Within r²SCAN, PaNpVO6 (space group P-31c) is found to have a magnitude of the Np spin magnetic moment with spin-orbit coupling of 2.58 μB, a magnitude of the V spin magnetic moment with spin-orbit coupling of 1.44 μB and a total spin mag. moment incl. SO coupling of 4.87 μB per formula unit.
Within r²SCAN, FePtAl2 (space group Fm-3m) is found to have a magnitude of the Fe spin magnetic moment with spin-orbit coupling of 1.77 μB.